Within r2SCAN, Ag7ZnAl4 [C2/m] is found to have an unscreened Drude plasma frequency ħω_p of 7.44 eV, a minimum principal-axis bare plasma energy ħω_p,min of 6.88 eV, an energy of the lowest plasmon mode of 10.23 eV, a −ε′/ε″ (633 nm) of 0.61, a solar absorptance α_s (opaque) of 27 % and a fraction of daylight transmitted by a 10-nm-thick film of 23 %.